First-principles data

r²SCAN predicts that ordered Mg4.5Zn0.5In (P4/mmm) has a volume of 21.4 Å³/atom.
r²SCAN gives layered perovskite strontium pyroniobate (Cmc21) a powder d of 4.40 pm/V, a largest d with pump and harmonic polarised alike of 7.03 pm/V and a Miller ratio of 0.116 pm/V.
PBEsol + spin-orbit coupling gives ZrTa2N (P4/nmm) a highest phonon energy of 71 meV.
r²SCAN+rVV10 predicts that sodium neodymium promethium telluride (Na3NdPm2Te6) (C2/m) has a volume of 32.6 Å³/atom.
r²SCAN + spin-orbit coupling gives hole transport in ordered Hg0.5Cd0.5Te (Cm) (remark: The undoped crystal's own electrons and holes change the coefficient by 10 μV/K or more up to 10¹⁸ per cm³ at 300 K, up to 10¹⁹ at 600 K and up to 10²⁰ at 900 K, and the second set's often at heavier doping and lower temperature too. Those values, of which some even have their sign reversed, hang on the gap, and on giving electrons and holes the same relaxation time. r2SCAN usually makes a gap too narrow. HSE06 gives these bands a gap of 0.45 eV) a Seebeck coefficient at 900 K (doping 1e+18 per cm³) of -89 μV/K, a Seebeck coefficient at 900 K (doping 1e+19 per cm³) of 56 μV/K, a Seebeck coefficient at 900 K (doping 1e+20 per cm³) of 212 μV/K and a Seebeck coefficient at 900 K (doping 1e+21 per cm³) of 78 μV/K.
r²SCAN predicts that ZrCo2Sn2 intermetallic (Pmmn) has an electrons per atom (filled shells, Zr 4d) of 3.2, a band centre from the Fermi level (filled shells, Zr 4d) of -2.50 eV, an electrons per atom (filled shells, Co 3d) of 8.0, a band centre from the Fermi level (filled shells, Co 3d) of -1.81 eV, an electrons per atom (filled shells, Sn 5s) of 1.4 and a band centre from the Fermi level (filled shells, Sn 5s) of -8.04 eV.
r²SCAN+rVV10 predicts that YRhGaSb3 (P4mm) has a density of 7.30 g/cm³, an energy above competing phases of 120 meV/atom, a cohesive energy of 4.25 eV/atom and a states at Fermi level of 0.36 per eV per atom.
r²SCAN gives a hole trapped by its own lattice distortion in lanthanum copper antimonide (La3Cu3Sb4) (I-43d) (remark: no self-trapped carrier was found) a trapping energy of 0.00 eV.
r²SCAN gives potassium magnesium oxide (K2Mg2O3) (P21/c) a net magnetic moment of 0.00 μB/atom.
r²SCAN+rVV10 gives TlSrZnBr5 (C2/c) an energy above hull of 60 meV/atom, a cohesive energy of 3.15 eV/atom, a density of 4.49 g/cm³ and a formation energy with spin-orbit coupling of -1.454 eV/atom.
r²SCAN gives sodium yttrium carbide (NaY11C6) (R-3m) (remark: the magnetic order is undecided) a net magnetic moment of 0.01 μB/atom.
r²SCAN+rVV10 predicts that TaNi2(001) (I4/mmm) on Sb2TeSe2(0001) (R3m) has a shortest distance across of 2.42 Å.
r²SCAN predicts that the (001) surface of niobium rhodium gallium antimonide (Nb2Rh2GaSb) (I-42d) (outermost layer half a plane of Rh, subsurface Nb2GaSb, from the bulk band edges) has a surface electron affinity of 3.86 eV.
r²SCAN+U predicts that the (10-11) surface of Na2Mn3Cl8 (R-3m) (ending in half a plane of Cl over Mn, from the bulk band edges) has a surface electron affinity of 2.98 eV.
mTASK gives magnesium vanadium oxide (MgVO3) (Cmcm) ((100) in-plane biaxial strain of +1.6%, no out-of-plane cell relaxation) a net magnetic moment of 0.20 μB/atom.
r²SCAN+U gives the (110) surface of MnNbF6 (P-1) (ending in F over 2 F, from the bulk band edges) a surface electron affinity of 4.32 eV.
r²SCAN + spin-orbit coupling gives n-type conduction in barium palladium oxide (BaPdO3) (P63mc) a Seebeck coefficient at 600 K (doping 1e+18 per cm³) of -814 μV/K, a Seebeck coefficient at 600 K (doping 1e+19 per cm³) of -615 μV/K, a Seebeck coefficient at 600 K (doping 1e+20 per cm³) of -417 μV/K and a Seebeck coefficient at 600 K (doping 1e+21 per cm³) of -222 μV/K.
r²SCAN+rVV10 predicts that Fr2MnTiS4 (Fddd) has a mean electron effective mass of 2.80 m_e.
r²SCAN predicts that the (01-18) surface of Ti3Ni4Zn (R-3m) (no spin) has a surface energy of 1.83 J/m2.
r²SCAN predicts that the 119Sn Mössbauer effect in Rh2AuSn2 intermetallic (P4/mbm) has an isomer shift against CaSnO3 or SnO2 (Sn) of 1.53 mm/s, a quadrupole splitting (Sn) of 1.33 mm/s, a field gradient Vzz (Sn) of -15.3 ×10²¹ V/m² and a field gradient's asymmetry (Sn) of 0.56.
r²SCANh gives CaMgIn2 (Fm-3m) a volume of 25.2 Å³/atom.
r²SCAN gives Li2U3O7(PO4)2 (I41/amd) a shear modulus of 25.0 GPa, a Young's modulus of 67.5 GPa, a Poisson ratio of 0.35, a density of 5.31 g/cm³, a hydrostatic bulk modulus of 71.5 GPa and a universal anisotropy index of 5.3.
r²SCAN gives Nb3Al2N (P4132) a formation energy of -0.80 eV/atom.
r²SCAN gives NaCl-type ytterbium phosphide a plasma frequency of 3.47 eV and a rms Fermi velocity of 1.92 ×10⁵ m/s.